First-principles data

We ran r2SCAN+SOC on electrons as charge carriers in tetragonal BaAg2GeS4 [I-42m, No. 121] and found that its Seebeck coefficient S at room temperature and doping concentration 1e+18 cm⁻³ is -311 μV/K, its Seebeck coefficient S at room temperature and doping concentration 1e+19 cm⁻³ is -134 μV/K and its Seebeck coefficient S at room temperature and doping concentration 1e+20 cm⁻³ is -36 μV/K.